First-principles data

Calculations on CuHgMn2O6 in #12 with r2SCAN+U yield a magnitude of ms(Cu) with SOC of 0.66 μ_B and a magnitude of ms(Mn) with SOC of 2.59 μ_B.